alpha-quartz SiO2 (P3221, trigonal), applied [1-100]–[0001] shear of +6.75%
functional: rigid-ion Morse (force field)
E(ε) − E(0): 9.453 meV per atom
τ_shear: 3.613 GPa

Th2S2SeH2 (R-3m), sheet, 3 layers
functional: r2SCAN+D3(BJ)
computed bandgap: 3.00 eV

WVSiGe3 (Amm2, orthorhombic)
functional: DFT (r2SCAN)
V/N: 14.4 A^3/atom

SrY2Ni4Ga2 (C2/m)
functional: DFT (r2SCAN)
compression modulus: 89 GPa

Sr8Rh3TaO16 (I-4)
functional: DFT (r2SCAN)
net spin moment with SOC: 1.92 μB per formula unit

Ru3CuAl2 (P3m1, trigonal)
functional: r2SCAN+rVV10
remark: doubtful: it includes the strain energy of another functional's geometry
E_f: -0.12 eV atom⁻¹

RhIrSe6 (P-1, triclinic)
functional: DFT (r2SCAN)
real dielectric function ε1(633 nm): 14
dielectric loss factor ε″ at 633 nm wavelength: 20

P-4m2 Ga2AsP(112) [zincblende (110)] on Fd-3m Ge(110), fit 2
functional: r2SCAN+rVV10 with HSE06 band edges
remark: not checked against measurements
hole barrier from Ga2AsP into Ge: -0.79 eV
electron barrier from Ge into Ga2AsP: 0.30 eV